Calculated properties

Q: What does HSE06+SOC give for Al3AsTe3 [Cm]?
A: The intrinsic S at T = 600 K (DOS scattering model) is -643 μV K⁻¹ and the intrinsic S at T = 900 K (DOS scattering model) is -403 μV K⁻¹.

Q: What does r2SCAN+rVV10 give for monoclinic Ba3In2P4 [C2/c] (calculated at 600 K)?
A: The lattice thermal conductivity κ_L is 0.84 W/(m·K), the κ_L (isotopically pure) is 0.84 W/(m·K), the κ_ph with boundary scattering for 100 nm grains is 0.67 W/(m·K), the lattice thermal diffusivity is 0.62 mm²/s, the isochoric volumetric heat capacity is 1.36 MJ/(m³ K) and the heat-capacity-weighted anharmonic linewidth-to-frequency ratio in percent is 4.4.

Q: What does r2SCAN+rVV10 give for the 2D heterostructure CaFI/SnS?
A: The binding energy per unit area is 12.3 meV/Å^2, the interlayer separation is 3.70 Å and the interface dipole Δ is -0.187 eV.

Task: estimate the r2SCAN result for monoclinic Ni3SnS4 [C2].
Answer: centroid of the occupied S 3p PDOS (E_F = 0) -4.82 eV

Q: What does r2SCAN+rVV10 with dielectric-dependent hybrid r2SCAN band edges give for tetragonal ZnSnAs2(110) on top of tetragonal AgInS2(110) (remark: not checked against measurements)?
A: The E_v(film) - E_v(substrate) is 1.09 eV and the E_c(film) - E_c(substrate) is -0.04 eV.

Task: estimate the r2SCAN result for the cubic CdIr2Se4(100) surface [Fd-3m].
Answer: E_surf 0.88 J m-2

Task: estimate the r2SCAN+SOC result for hexagonal CoNi [P-6m2].
Answer: orbital moment of Co for c-axis magnetisation 0.070 Bohr magnetons, orbital moment of Ni for c-axis magnetisation 0.045 Bohr magnetons, orbital contribution to the Co magnetic moment with spins oriented along the a axis 0.068 Bohr magnetons and orbital contribution to the Ni magnetic moment with spins oriented along the a axis 0.041 Bohr magnetons

Task: estimate the r2SCAN+rVV10 result for monoclinic Y5BiSe5 [C2/m].
Answer: modulus of elasticity in shear 39.4 GPa, Young's modulus 98.0 GPa, Poisson's ratio (μ) 0.24, density 5.84 g/cm³, bulk modulus (K) 63.5 GPa and universal elastic anisotropy index 1.2

Task: estimate the r2SCAN+rVV10 result for the hexagonal NdGa2(10-11)/hexagonal LiO(10-10) interface (remark: this method failed a lab check: work of separation).
Answer: separation work 3.07 J m-2

Q: What does HSE06 give for monoclinic Ni3OF5 [P2/m]?
A: The max abs(m) in Ni atomic spheres is 1.82 Bohr magnetons, the max abs(m) in O atomic spheres is 0.82 Bohr magnetons and the max abs(m) in F atomic spheres is 0.11 Bohr magnetons.

Task: estimate the r2SCAN shifted to the HSE06 gap result for orthorhombic Ba3MgGeN4 [Pnna].
Answer: calculated absorption onset energy minus bandgap 0.62 eV, absorption threshold for vertical transitions at α = 10 μm⁻¹ 3.33 eV, α_dir(589 nm) 0.00 per μm and η_max of an ideal 0.5 μm thick solar cell (direct transitions only) 4.5 %

Q: What does r2SCAN give for cubic AgZr2S4 [Fd-3m]?
A: The bulk modulus is 82 GPa.

Task: estimate the r2SCAN with HSE06 band edges result for a V_Zn center in trigonal CaZn2As2 [P-3m1].
Answer: acceptor ionization energy (0/-) 0.01 eV, charge-state transition level (0/-) under the CBM 1.27 eV, charge-state transition level (-/2-) referenced to the VBM 0.06 eV and charge-state transition level (-/2-) under the CBM 1.22 eV

Q: What does r2SCAN give for the (110) surface of LaCoGe2 [Cmcm]?
A: The E_surf is 1.17 J m-2.

Q: What does r2SCAN give for hexagonal LaRhAs [P6_3/mmc]?
A: The calculated bandgap is 0.00 eV.

Q: What does r2SCAN shifted to the HSE06 gap give for monoclinic NaIrF6 [C2/m]?
A: The principal refractive index at 589 nm (axis inclined 54° to c) is 1.42, the refractive index at 589 nm in a direction 19° from the a axis is 1.58 and the RI at 589 nm (along b) is 1.62.

Task: estimate the r2SCAN+rVV10 result for triclinic C8H12NNaO10 [P-1].
Answer: V_zz(Na) 0.95 ×10²¹ V/m², quadrupole asymmetry parameter for sodium 0.10, magnitude of the Na quadrupole coupling constant 2.39 MHz, highest Na NQR frequency 1.20 MHz, V_zz(N) -2.47 ×10²¹ V/m² and quadrupole asymmetry parameter for nitrogen 0.26

Q: What does r2SCAN+U give for Sr3CuSb2O9 [C2/m]?
A: The Cu–O nearest-neighbor distance is 1.92 Å, the Sb–O nearest-neighbor distance is 1.93 Å and the Sr–O nearest-neighbor distance is 2.60 Å.

Task: estimate the r2SCAN shifted to the HSE06 gap result for rhombohedral Sr7Sn(BO3)6 [R-3].
Answer: absorption threshold for vertical transitions at α = 1 μm⁻¹ 6.19 eV, calculated absorption onset energy minus bandgap 0.49 eV, absorption threshold for vertical transitions at α = 10 μm⁻¹ 7.13 eV, α_dir(589 nm) 0.00 per μm and η_max of an ideal 0.5 μm thick solar cell (direct transitions only) 0.0 %

Task: estimate the r2SCAN+rVV10 result for the β-Ag2MoO4(110)/monoclinic HfS3(001) interface.
Answer: separation work 0.45 J m-2, shortest film–substrate distance 2.49 Å and interface dipole Δ 0.89 eV

Task: estimate the r2SCAN+U+rVV10 result for triclinic TlCdCo2Cl8 [P-1].
Answer: distance to the convex hull 129 meV per atom, density 4.00 g/cm³ and formation energy per atom including spin-orbit coupling -0.969 eV atom⁻¹

Q: What does r2SCAN+SOC give for Ti2ON2 [P1]?
A: The SOC-induced valence-band spin splitting is 4 meV and the spin splitting of the conduction band is 0.00 meV.

Q: What does r2SCAN give for a neutral O_i center in monoclinic Sr3Au4Cu2 [C2/m] (27-atom simulation cell, with respect to the elemental phases)?
A: The ΔE_f is -3.01 eV.

Q: What does r2SCAN give for orthorhombic MgSn2O3 [Pnma]?
A: The V_zz(Mg) is 1.94 ×10²¹ V/m², the quadrupole asymmetry parameter for magnesium is 0.06, the magnitude of the Mg quadrupole coupling constant is 9.32 MHz and the highest Mg NQR frequency is 2.79 MHz.